Calculated properties

- RuCuPtAl in F-43m: LDA (remark: doubtful) density of states within about 0.2 eV of the Fermi energy 1.328 states/eV per atom, largest on-site spin moment 0.000 μ_B
- Ag5Te3 in I4/mcm: HSE06 calculated E_gap 0.0 eV
- melt-quenched amorphous aluminum silicon hafnium oxide (Al0.52Si0.35Hf0.13O1.74): r²SCAN+rVV10 (remark: a learned potential made the glass) density d 3.71 g/cm3
- ZrPtS2Se2 in P3m1, on the lattice of TiPtS2Se2: r²SCAN+D3(BJ) lowest zone-center optical phonon frequency (negative if imaginary) 34.35 1/cm